Ta₀.₂₅Cr₀.₇₅B₂ in P6/mmm, randomly mixed alloy by r²SCAN → mean Cr–B NN distance 2.34 Å, mean Ta–B NN distance 2.38 Å
Cr₀.₂₅Fe₀.₇₅ in Im3̄m, randomly mixed alloy by r²SCAN (remark: One of its two starts of the spins gave no result, and may have been far lower, so its energies are only upper limits) → mean separation between nearest-neighbor iron atoms 2.48 Å, mean Fe–Cr NN distance 2.51 Å, mean separation between nearest-neighbor chromium atoms 2.47 Å
Hf2Ge0.75Si0.25 in I4/mcm, random alloy by r²SCAN → mean Hf–Ge NN distance 2.82 Å, mean Hf–Si NN distance 2.80 Å, mean separation between nearest-neighbor germanium atoms 2.65 Å, mean Ge–Si NN distance 2.61 Å, mean separation between nearest-neighbor silicon atoms 2.55 Å
Hf₀.₂₅V₀.₇₅B₂ in P6/mmm, randomly mixed alloy by r²SCAN → mean V–B NN distance 2.34 Å, mean Hf–B NN distance 2.39 Å